{"compound": "La2PtZn", "space_group": "P2_1/m", "method": "DFT (r2SCAN)", "elastic stiffness C46 [GPa]": 0.3}